Calculated properties

| compound | symmetry | case | theory | remark | result |
|---|---|---|---|---|---|
| RbMoTeO6 | P312 | +0.5% uniaxial strain along [0001] | PBEsol+DMFT | - | largest long-lived d-shell local moment in the paramagnetic state 0.368 μ_B; largest instantaneous d-electron local moment 1.594 μ_B; mass enhancement factor 1.578 |
| CuCrTe2 | R-3m | at 8 GPa | PBEsol+DMFT | - | largest long-lived d-shell local moment in the paramagnetic state 2.423 μ_B; largest instantaneous d-electron local moment 2.874 μ_B |
| SiTbTi(100) surface | No. 129 | 4.0 Å film | PBEsol+DMFT | - | largest long-lived d-shell local moment in the paramagnetic state 0.593 μ_B; largest instantaneous d-electron local moment 1.730 μ_B; mass enhancement factor 1.347 |
| MoO₆V₂ | No. 136 | - | PBEsol+DMFT | - | largest long-lived d-shell local moment in the paramagnetic state 0.518 μ_B; largest instantaneous d-electron local moment 1.631 μ_B; mass enhancement factor 1.646 |
| Al₈Nb | No. 139 | - | PBEsol+DMFT | - | largest long-lived d-shell local moment in the paramagnetic state 0.206 μ_B; largest instantaneous d-electron local moment 1.756 μ_B; mass enhancement factor 1.067 |
| chromium nitride | No. 139 | +2% biaxial strain in the (110) plane, other dimensions held | PBEsol+DMFT | - | largest long-lived d-shell local moment in the paramagnetic state 2.813 μ_B; largest instantaneous d-electron local moment 3.028 μ_B |
| Li2Ni2TeO6 | C2/m | - | PBEsol+DMFT | not the ground state | largest long-lived d-shell local moment in the paramagnetic state 1.870 μ_B; largest instantaneous d-electron local moment 1.906 μ_B |
| Br₂I₄NbTl₂ | No. 139 | on the lattice of Cs2NbBr2I4 | PBEsol+DMFT | - | largest long-lived d-shell local moment in the paramagnetic state 0.972 μ_B; largest instantaneous d-electron local moment 1.724 μ_B |